Simulation summary

formula  space group  theory  result
Al2Te2Se  I41md, no. 109  DFT (PBEsol)  unit cell volume (20 atoms) 678.5 Å³; volume per atom 33.92 Å³
zircon-type BiVO4  -  r2SCAN+rVV10  unit cell volume (24 atoms) 340.1 Å³
Tl5Hg2I4Br5  I4/mcm, no. 140  r2SCAN+rVV10  unit cell volume 2204 Å³; number of formula units Z 4
Zr3CoNi2Al3  P-62m  r2SCAN+rVV10  unit cell volume 140.9 Å³; number of atoms in the cell 9
CuAl2SbO6  P-1, no. 2  r2SCAN+rVV10  unit cell volume 799.2 Å³; number of atoms in the cell 80
CsPaO3  Pm-3m, no. 221  DFT (r2SCAN)  unit cell volume (5 atoms) 86.95 Å³
Ba2Ag2Sn  C2/c, no. 15  DFT (PBEsol)  unit cell volume (20 atoms) 588.2 Å³
Sc3ZrRu4  R-3m, no. 166  DFT (r2SCAN)  unit cell volume (hexagonal axes) 396.2 Å³; number of atoms in the cell 24
MnCr2CoB2  Cm  PET-OMat-S (machine-learned potential)  unit cell volume (12 atoms) 108.1 Å³
FeCu2Zn  P4mm, no. 99  DFT (r2SCAN)  unit cell volume 48.20 Å³; number of atoms in the cell 4
Pb2As2O7  C2/m, no. 12  DFT (r2SCAN)  unit cell volume (Z = 2) 363.4 Å³; volume per atom 16.52 Å³
CuCoNi  I4mm  DFT (PBEsol)  unit cell volume (6 atoms) 64.20 Å³
TiTaNb  I4mm, no. 107  DFT (PBEsol)  unit cell volume 103.1 Å³; number of formula units Z 2; volume per atom 17.18 Å³
MgZn4S3Se2  Imm2, no. 44  DFT (PBEsol)  unit cell volume 421.7 Å³; number of formula units Z 2; volume per atom 21.09 Å³
Fe(OH)2F  C2, no. 5  BEEF-vdW  unit cell volume 228.2 Å³; number of formula units Z 4
BiSeI  Cmc21  r2SCAN+rVV10  unit cell volume (Z = 8) 863.5 Å³; volume per atom 35.98 Å³
InTi4N3  P63/mmc  DFT (r2SCAN)  unit cell volume (16 atoms) 189.0 Å³
FeVO4  Cmmm, no. 65  DFT-LDA  unit cell volume (Z = 2) 106.6 Å³
Cs2InF5  P4/mmm, no. 123  DFT (PBEsol)  unit cell volume (8 atoms) 184.7 Å³; volume per atom 23.09 Å³
Mg5YAg6  P2/m, no. 10  DFT (r2SCAN)  unit cell volume (12 atoms) 230.3 Å³
Na2ZnGe2S6  Cc, no. 9  PBE+D3  unit cell volume 990.4 Å³; number of formula units Z 4
ScTi5N3  C2/m, no. 12  DFT (r2SCAN)  unit cell volume 459.4 Å³; number of atoms in the cell 36
NdCrTeO6  P-31c  PBE+U  unit cell volume 242.1 Å³; number of atoms in the cell 18
LaNi3Cu2  P6/mmm, no. 191  SG4  unit cell volume (6 atoms) 85.22 Å³
tetragonal TlS  I4/mcm  r2SCAN-L  unit cell volume 431.5 Å³; number of atoms in the cell 16; volume per atom 26.97 Å³
Pb3Sn2CdTe6  C2/m  DFT (PBEsol)  unit cell volume (Z = 2) 756.4 Å³
Cs3Rb3SrI8  R-3m, no. 166  r2SCAN+rVV10  unit cell volume (hexagonal axes) 2467 Å³; number of atoms in the cell 45
Ir4AgCu  Amm2, no. 38  DFT (r2SCAN)  unit cell volume 171.6 Å³; number of atoms in the cell 12
Ba5PbGe2  I4/mcm, no. 140  DFT (r2SCAN)  unit cell volume 1300 Å³; number of formula units Z 4
Cu2HgIn2S5  Cm, no. 8  DFT (PBEsol)  unit cell volume 434.2 Å³; number of formula units Z 2; volume per atom 21.71 Å³
AuSn2  I4/mmm, no. 139  rev-vdW-DF2  unit cell volume (6 atoms) 151.2 Å³
LaF2  P63/mmc, no. 194  HSE06+D3  unit cell volume 98.94 Å³; number of atoms in the cell 6